{"formula": "NaMgSb", "sg": "F4̄3m", "xc": "WC", "volume of the conventional unit cell (12 atoms) [Å³]": 333.1}
{"formula": "YRh₂NiB", "sg": "P4/mmm", "xc": "GAM", "volume of the conventional unit cell (5 atoms) [Å³]": 70.11}
{"formula": "LaAgSb₂", "sg": "P4/nmm", "xc": "PBE", "volume of the conventional unit cell [Å³]": 218.4, "number of atoms in the cell": 8}
{"formula": "Na₃PrCl₆", "sg": "R3", "xc": "r2SCAN+rVV10", "volume of the conventional unit cell (hexagonal axes, 30 atoms) [Å³]": 794.7}
{"formula": "Ti₃Sn", "sg": "Fm3̄m", "xc": "PBE", "volume of the conventional unit cell (16 atoms) [Å³]": 290.8}
{"formula": "C₁₆H₁₂NiO₁₂", "sg": "P1̄", "xc": "r2SCAN+rVV10", "volume of the conventional unit cell [Å³]": 363.7, "number of formula units Z": 1}
{"formula": "InBN₂", "sg": "R32", "xc": "LDA", "volume of the conventional unit cell (hexagonal axes) [Å³]": 439.8, "number of atoms in the cell": 36}
{"formula": "Nb₃Mo₃PbGe", "sg": "R3", "xc": "PBEsol", "volume of the conventional unit cell (hexagonal axes, 24 atoms) [Å³]": 399.7}
{"formula": "Pt4Co3NiGa4", "sg": "P-1", "xc": "PET-OMat-S (machine-learned potential)", "volume of the conventional unit cell (Z = 1) [Å³]": 164.0}
{"formula": "BiTaO4", "sg": "I41/amd", "xc": "MACE-MPA-0 (machine-learned potential)", "volume of the conventional unit cell (24 atoms) [Å³]": 386.2, "volume per atom [Å³]": 16.09}
{"formula": "V₂Pd", "sg": "P4/nmm", "xc": "PET-OMAD-S (machine-learned potential)", "volume of the conventional unit cell [Å³]": 81.13, "number of atoms in the cell": 6}
{"formula": "ScSnSbTe₄", "sg": "R3m", "xc": "r2SCAN+rVV10", "volume of the conventional unit cell (hexagonal axes, 21 atoms) [Å³]": 657.9}
{"formula": "Sr₆Nb₂O₁₁", "sg": "P1", "xc": "r2SCAN+rVV10", "volume of the conventional unit cell (Z = 2) [Å³]": 578.4}
{"formula": "SrAu₂In₂", "sg": "Pnma", "xc": "r2SCANh", "volume of the conventional unit cell [Å³]": 493.8, "number of formula units Z": 4}
{"formula": "alpha-cadmium diphosphide", "xc": "HSE06+D3", "volume of the conventional unit cell (12 atoms) [Å³]": 269.4, "volume per atom [Å³]": 22.45}
{"formula": "Ag₁₆AuSn₇Te₈S₁₆", "sg": "Cm", "xc": "r2SCAN+rVV10", "volume of the conventional unit cell (Z = 2) [Å³]": 2528}
{"formula": "HfTeH₂", "sg": "R3m", "xc": "HISS+SOC", "volume of the conventional unit cell (hexagonal axes, Z = 3) [Å³]": 163.9}
{"formula": "YSbTe₄", "sg": "P4/nmm", "xc": "optB86b-vdW", "volume of the conventional unit cell [Å³]": 356.0, "number of atoms in the cell": 12, "volume per atom [Å³]": 29.67}
{"formula": "CaHf₂Pt₃", "sg": "P4/mmm", "xc": "r2SCAN", "volume of the conventional unit cell [Å³]": 117.7, "number of atoms in the cell": 6, "volume per atom [Å³]": 19.61}
{"formula": "Cr₆InSi", "sg": "Pm3̄", "xc": "r2SCAN", "volume of the conventional unit cell [Å³]": 99.83, "number of formula units Z": 1}
{"formula": "CrMoPt4", "sg": "P4/mmm", "xc": "HSE06", "volume of the conventional unit cell (6 atoms) [Å³]": 86.26, "volume per atom [Å³]": 14.38}
{"formula": "In₅AlN₆", "sg": "P4̄m2", "xc": "PET-OMat-S (machine-learned potential)", "volume of the conventional unit cell (12 atoms) [Å³]": 180.5, "volume per atom [Å³]": 15.05}
{"formula": "NaTcO(PO₄)", "sg": "C2/c", "xc": "r2SCAN", "volume of the conventional unit cell [Å³]": 369.3, "number of atoms in the cell": 32}
{"formula": "AgGeSeF", "sg": "P4/nmm", "xc": "optB88-vdW", "volume of the conventional unit cell (Z = 2) [Å³]": 146.7, "volume per atom [Å³]": 18.34}